NaAsS₂ (Cc)
functional: r2SCAN, static, by perturbation theory
powder-averaged static SHG coefficient: 27.58 pm/V
maximum co-polarised NLO coefficient d in the static limit: 63.79 pm/V